DFT results

1. Zr₆MoW₃ (Amm2, no. 38): PBEsol+DMFT electronic heat capacity coefficient γ 35.19 mJ/(mol K²)
2. Ti3V3C5N (P4/mmm): PBEsol+DMFT electronic heat capacity coefficient γ 16.87 mJ/(mol K²)
3. A15 V₃Au (Pm3̄n, no. 223): PBEsol+DMFT electronic heat capacity coefficient γ 36.980 mJ/(mol K²)
4. Ir₂Co₅ (R3̄m, no. 166), (112̄0) slab, 3.9-Å-thick slab: PBEsol+DMFT electronic heat capacity coefficient γ 148.89 mJ/(mol K²)
5. NbCoAs (Pnma, no. 62), (0 1 0) slab, 5.6-Å-thick slab: PBEsol+DMFT electronic heat capacity coefficient γ 9.096 mJ/(mol K²)
6. Ta2Ti2BiSb (I4mm): PBEsol+DMFT electronic heat capacity coefficient γ 8.322 mJ/(mol K²)
7. La₄CuO₇ (C2/m, no. 12), uniaxial strain ε = -0.8% along [100]: PBEsol+DMFT electronic heat capacity coefficient γ 2.50 mJ/(mol K²)
8. Fe₂PdB₂ (P4/mbm, no. 127): PBEsol+DMFT electronic heat capacity coefficient γ 48.575 mJ/(mol K²)
9. HfZrV₂Sn₂ (Cmcm, no. 63): PBEsol+DMFT electronic heat capacity coefficient γ 12.924 mJ/(mol K²)
10. Fe₃Ge (Pm3̄n, no. 223): PBEsol+DMFT electronic heat capacity coefficient γ 89.20 mJ/(mol K²)
11. ScCo₃C (Pm3̄m, no. 221): PBEsol+DMFT electronic heat capacity coefficient γ 7.920 mJ/(mol K²)
12. VHf₂Se₆ (P3̄1m, no. 162): PBEsol+DMFT electronic heat capacity coefficient γ 48.807 mJ/(mol K²)
13. NbRuCu (I4mm, no. 107), (1 1 0) slab, 11.4-Å-thick slab: PBEsol+DMFT electronic heat capacity coefficient γ 5.457 mJ/(mol K²)
14. WV₃S₄Se₂Te₂ (P3m1, no. 156), at the lattice parameters of WMo₃S₄Se₂Te₂: PBEsol+DMFT electronic heat capacity coefficient γ 59.93 mJ/(mol K²)
15. CaCuFeGe2 (I-4m2), +1.2% biaxial strain in the (001) plane: PBEsol+DMFT (remark: not the ground state) electronic heat capacity coefficient γ 36.265 mJ/(mol K²)
16. Nb₂Mo₃ (R3̄m, no. 166), at a pressure of 6 GPa: PBEsol+DMFT electronic heat capacity coefficient γ 7.150 mJ/(mol K²); vs experiment: Nb0.4Mo0.6 (alloy, bcc, Im-3m) at ambient pressure: Sommerfeld coefficient = 1.62 mJ/(mol K²)
17. Fe₃SnGe, (101̄1) slab, slab thickness of about 8 Å, indexed in the ordered cell, Fe atoms nearest the surface replaced with Os: PBEsol+DMFT electronic heat capacity coefficient γ 93.00 mJ/(mol K²)
18. CrOBrCl₃ (P1, no. 1), at the lattice parameters of MoOBrCl₃: PBEsol+DMFT electronic heat capacity coefficient γ 52.764 mJ/(mol K²)
19. Cr₈N (Fm3̄m, no. 225): PBEsol+DMFT electronic heat capacity coefficient γ 56.988 mJ/(mol K²)
20. Co₄Fe₃Ni (P4̄m2, no. 115), at a pressure of 6 GPa: PBEsol+DMFT electronic heat capacity coefficient γ 107.76 mJ/(mol K²)
21. V₃AlN (Cmcm, no. 63), at the lattice parameters of V₃GaN: PBEsol+DMFT electronic heat capacity coefficient γ 14.880 mJ/(mol K²)
22. LaNiO₃ (R3̄c, no. 167), (112̄0) slab, 10.8-Å-thick slab: PBEsol+DMFT electronic heat capacity coefficient γ 11.800 mJ/(mol K²)
23. B2 RhAl (Pm-3m): PBEsol+DMFT electronic heat capacity coefficient γ 1.182 mJ/(mol K²)
24. Ti₄Al₅ (I4/mmm, no. 139), (1 1 0) slab, 6.1-Å-thick slab: PBEsol+DMFT electronic heat capacity coefficient γ 38.466 mJ/(mol K²)
25. Ta₂Nb₃VN₆ (P6̄m2, no. 187): PBEsol+DMFT electronic heat capacity coefficient γ 9.52 mJ/(mol K²)
26. ScNb₂O₆ (P2₁/c, no. 14), (0 0 1) slab, 5.7-Å-thick slab: PBEsol+DMFT electronic heat capacity coefficient γ 6.939 mJ/(mol K²)
27. Fe₂Co₃, (0001) slab, ~10 Å slab cut parallel to the {111} planes of the cubic parent structure: PBEsol+DMFT (remark: not the ground state) electronic heat capacity coefficient γ 86.10 mJ/(mol K²)
28. ZrWNbC₃ (P3m1, no. 156): PBEsol+DMFT electronic heat capacity coefficient γ 5.202 mJ/(mol K²)
29. CoPt₂Ni (P2/m, no. 10), +2.4% biaxial strain parallel to (001): PBEsol+DMFT electronic heat capacity coefficient γ 145.00 mJ/(mol K²)
30. Zr3IrCo2 (P-3m1): PBEsol+DMFT electronic heat capacity coefficient γ 27.690 mJ/(mol K²)
31. InNiO₃ (Pnma, no. 62): PBEsol+DMFT electronic heat capacity coefficient γ 12.720 mJ/(mol K²)
32. Ca₂PdNiZn (Imm2, no. 44), at a pressure of 5 GPa: PBEsol+DMFT electronic heat capacity coefficient γ 5.935 mJ/(mol K²)